First-principles data

wurtzite ZnO (space group P63mc) by PET-OMAD-S (machine-learned potential) => frequency of the lowest Γ-point optical mode (negative values denote imaginary frequencies) 86.12 cm^-1, coefficient of linear expansion at 300 K averaged over the three principal axes 4.116 ppm/°C, average Grüneisen parameter at 300 K 0.618, heat capacity at 300 K under constant pressure 40.56 J/(mol K), entropy at 298.15 K 45.86 J/(mol K); vs experimental value: linear thermal expansion coefficient 3 10⁻⁶/K (ceramic, 298 K, 0.5% porosity), Grüneisen parameter 0.81, heat capacity 40.2 J/(mol K) (hexagonal, single crystal), standard entropy 44 J/(mol K) (hexagonal)
O3-NaScO2 (space group R-3m) by PBEsol, harmonic => ratio of upper to lower edge frequency of the lowest phonon band gap (PBEsol, 1 if no gap) 1, E_ZPE from PBEsol phonons 60.3 meV per atom, vibrational entropy at 298 K (PBEsol) 74.4 J/(mol K), vibrational heat capacity at 298 K from PBEsol harmonic phonon calculations 80.4 J/(mol K)